- Cu$_{2}$PdSn in F-43m, no. 216: PET-OMat-S (machine-learned potential) unit-cell volume (Z = 4) 244.1 Å³